Task: estimate the DD-RSH-CAM result for the point defect V_Li in LiTlHPO3 (C2, No. 5) (remark: further charges may be stable).
Answer: trap level E_t − E_v (0/-1) 1.72 eV, trap depth E_c − E_t (0/-1) 4.63 eV, trap level E_t − E_v (-1/-2) 5.83 eV, trap depth E_c − E_t (-1/-2) 0.52 eV, trap level E_t − E_v (-2/-3) 6.22 eV and trap depth E_c − E_t (-2/-3) 0.13 eV

Q: What does r2SCAN+rVV10 give for Zn3NiS5 (P-6m2, No. 187)?
A: The mass density is 4.21 g/cm3, the energy relative to competing phases is 320 meV/atom, the atomisation energy per atom is 3.30 eV atom⁻¹ and the total DOS at the Fermi energy is 0.42 per eV per atom.

Task: estimate the r2SCAN+rVV10 result for AgIn2AsTe2 (I-4m2, No. 119).
Answer: formation energy from the elements -0.3 eV atom⁻¹

Q: What does r2SCAN+rVV10 give for IrAsCl2 (P3m1, No. 156)?
A: The shortest As–Cl bond length is 2.15 angstrom, the shortest Ir–As bond length is 2.36 angstrom and the shortest Ir–Cl bond length is 2.59 angstrom.

Q: What does hybrid DFT (HSE06) give for the point defect Ru_i in B-tantala (remark: further charges may be stable)?
A: The trap level E_t − E_v (+4/+3) is 1.73 eV, the trap depth E_c − E_t (+4/+3) is 2.97 eV, the trap level E_t − E_v (+3/+2) is 2.13 eV, the trap depth E_c − E_t (+3/+2) is 2.57 eV, the trap level E_t − E_v (+2/0) is 4.08 eV and the trap depth E_c − E_t (+2/0) is 0.63 eV.

Task: estimate the DFT (r2SCAN) result for Mg6Ni7Al16 (Fm-3m, No. 225).
Answer: V/N 15 Å³ per atom

Q: What does r2SCAN+D3(BJ)-ATM give for Mg2ZnCdSn2O8 (Imm2)?
A: The effective mass of electrons is 0.27 m0.

Task: estimate the DFT (r2SCAN) result for ScV2Ru3 (P4/mmm).
Answer: free-carrier plasma energy without interband screening 3.71 eV, lowest bare plasma energy over all polarisations 2.43 eV, lowest plasmon energy ħω_pl 10.82 eV, solar energy absorption of an opaque layer 38 %, visible transmittance T_vis at a film thickness of 10 nm 8 % and width of the hyperbolic region 0.00 eV